With PBEsol, we obtain for ordered GdMnSi2.5Ge0.5 (space group Amm2, #38) a polycrystalline longitudinal sound velocity of 5.420 km s⁻¹, a shear sound speed (polycrystalline) of 2.915 km s⁻¹ and a Debye temperature Θ_D from the average sound velocity of 382.3 K.
With PBEsol, we obtain for FeRuZrGe (space group F-43m, #216) a polycrystalline longitudinal sound velocity of 6.033 km s⁻¹, a shear sound speed (polycrystalline) of 3.180 km s⁻¹ and a Debye temperature Θ_D from the average sound velocity of 437.9 K.
Calculations on AlGa2In3P6 (space group C222, #21) with PBEsol yield a polycrystalline longitudinal sound velocity of 5.486 km s⁻¹, a shear sound speed (polycrystalline) of 3.048 km s⁻¹ and a Debye temperature Θ_D from the average sound velocity of 357.1 K.
Calculations on Al4MgY (space group F-43m, #216) (fixed CaMgAl4 cell) with MACE-MPA-0 (machine-learned potential) yield a polycrystalline longitudinal sound velocity of 5.615 km s⁻¹, a shear sound speed (polycrystalline) of 2.975 km s⁻¹ and a Debye temperature Θ_D from the average sound velocity of 364.2 K.